| Formula | Symmetry | Functional | Remark | Result |
|---|---|---|---|---|
| MnCoAl2 | P4/mmm | r²SCAN | - | maximum magnetic moment on an individual atom 2.90 μB; μ_0M_s 0.60 T; absolute spin polarisation at the Fermi level 10 %; energy gain of the FM state over the most stable alternative spin configuration 58 meV per magnetic atom |
| Sc4FeBe | P2/m | r²SCAN | - | maximum magnetic moment on an individual atom 2.26 μB; μ_0M_s 0.03 T; absolute spin polarisation at the Fermi level 3 %; energy gain of the FM state over the most stable alternative spin configuration 12 meV per magnetic atom |
| Cr<sub>2</sub>RuSb<sub>6</sub> | I4/mmm, No. 139 | r²SCAN+rVV10 | the magnetic order is undecided | maximum magnetic moment on an individual atom 3.66 μB; μ_0M_s 0.02 T; absolute spin polarisation at the Fermi level 30 %; energy gain of the FM state over the most stable alternative spin configuration -1 meV per magnetic atom |
| CsV2Br6 | P-31m | r²SCAN+rVV10 | the magnetic order is undecided | maximum magnetic moment on an individual atom 2.24 μB |